DFT results

- Hf<sub>5</sub>Ge<sub>3</sub>/ZnO(10-10) Schottky contact: r2SCAN interface energy -1.32 J/m²
- Pt<sub>2</sub>Sn<sub>3</sub>/Ge(110) Schottky contact: r2SCAN interface energy 0.78 J/m²
- TaB/AlGaN<sub>2</sub>(0001) Schottky contact: r2SCAN interface energy 1.58 J/m²
- Cr<sub>3</sub>Si/BAs(110) Schottky contact: r2SCAN interface energy 2.14 J/m²
- ZrVSi on GaP(110): r2SCAN interface energy -0.16 J/m²
- Cr/BAs(110) Schottky contact: r2SCAN interface energy 1.61 J/m²
- HfC/AlGaSb<sub>2</sub>(001) Schottky contact: r2SCAN interface energy 1.27 J/m²
- Zr/ZnO(10-10) Schottky contact: r2SCAN interface energy -6.66 J/m²
- Zr<sub>2</sub>Ni/H-terminated diamond(001) Schottky contact: r2SCAN interface energy 1.95 J/m²
- Nb4N5 on ZnO(000-1): r2SCAN interface energy -1.29 J/m²